Crystal & Space group & Functional & Average volume per atom [A^3/atom] \\
\hline
SnCa$_{2}$GeN$_{4}$ & Pmn2$_{1}$ & r2SCAN & 15 \\